r2SCAN gives tetragonal ScCrPd₁₄ (space group P4/mmm) an energy above the ground-state hull of 15 meV per atom, a cohesion energy of 4.32 eV atom⁻¹, a DOS(EF) of 1.23 per eV per atom, an unrenormalized Sommerfeld coefficient γ0 of 46.2 mJ/(mol K²) and a ρ of 10.93 g/cc. r2SCAN+rVV10 gives hexagonal NbS₂ (space group P-6m2) an energy above the ground-state hull of 0.0 meV per atom, a DOS(EF) of 0.49 per eV per atom, an unrenormalized Sommerfeld coefficient γ0 of 3.45 mJ/(mol K²) and a ρ of 4.42 g/cc. As measured, NbS2 (2H, P63/mmc) has a Sommerfeld coefficient of 18 mJ/(mol K²) (approximate value). As measured, NbS2 (rhombohedral, R3m) has a density of 4.4 g/cm³ (298 K). PBEsol+DMFT predicts that monoclinic Ru₂Co₃ (space group C2/m) has an electronic specific heat coefficient Cel/T of 48.525 mJ/(mol K²). r2SCAN+rVV10 gives EuOs4Sb12 (space group Im-3) an energy above the ground-state hull of 0.0 meV per atom, a cohesion energy of 4.35 eV atom⁻¹, a DOS(EF) of 0.78 per eV per atom, an unrenormalized Sommerfeld coefficient γ0 of 31.1 mJ/(mol K²), a ρ of 9.69 g/cc and a formation energy per atom including spin-orbit coupling of -0.206 eV atom⁻¹. As measured, it has a Sommerfeld coefficient of 135 mJ/(mol K²) (filled skutterudite).